First-principles data

According to r²SCAN+U, holmium chromate (space group I4₁22) has a shear modulus G of 53.5 GPa, a Young's modulus of 143 GPa, a Poisson ratio (ν) of 0.34, a volumetric mass density of 6.00 g/cm3, a bulk modulus of 143 GPa and an elastic anisotropy index Aᵁ of 2.1. According to DFT (r2SCAN), TiP-type HfAs has a shear modulus G of 72 GPa and a Young's modulus of 184 GPa. According to DFT (r2SCAN), CoRu₃ (space group P-6m2) has a shear modulus G of 163 GPa and a Young's modulus of 411 GPa. At the r²SCAN+rVV10 level, Mg₂₅Sn₂As₁₄ (space group P1) shows a shear modulus G of 31 GPa and a Young's modulus of 77 GPa.